As measured, Ca5(PO4)3F (P63/m) has a formation enthalpy of -13548 kJ/mol for Ca10(PO4)6F2 (apatite, 298.15 K). When apatite Ca₅(PO₄)₃F is calculated with r2SCAN meta-GGA, the formation energy is -3.26 eV per atom. We ran r2SCAN+rVV10 on Pb₃TeSe₂ in No. 15 and found that its energy above hull is 16 meV/atom, its cohesive energy is 3.46 eV/atom, its density is 8.18 g/cm³ and its formation energy with spin-orbit coupling is -0.493 eV/atom. When LaY₂Al₃ in No. 123 is calculated with r2SCAN meta-GGA, the interband ε2 (3 eV) is 15 and the interband ε2 (5 eV) is 4.0. We ran r2SCAN meta-GGA on a (001)-oriented NdNi₂In surface in No. 51 (terminated by In over Nd) and found that its tensile surface stress averaged over directions is 0.6 N/m. When K₂ReBr₄Cl₂ in No. 12 is calculated with r2SCAN+rVV10 shifted to the HSE06 gap, the refractive index at long wavelengths is 1.95, the electronic permittivity is 3.79, the refractive index at 589 nm is 2.03, the birefringence at long wavelengths is 0.081, the birefringence at 589 nm is 0.109 and the Abbe number is 13. When NaWSi₂ in No. 63 is calculated with r2SCAN meta-GGA, the density is 5.53 g/cm³, the energy above competing phases is 50 meV/atom, the cohesive energy is 4.78 eV/atom and the states at Fermi level is 0.29 per eV per atom. When K₂U₂TiSe₆ in No. 12 is calculated with r2SCAN+rVV10, the band centre from the Fermi level (filled shells, Ti 3d) is -2.12 eV, the electrons per atom (filled shells, Se 4p) is 4.6 and the band centre from the Fermi level (filled shells, Se 4p) is -3.19 eV. When V₄ZnSnC₂ in No. 187 is calculated with DFT (PBEsol), the volume is 12.4 Å³ per atom.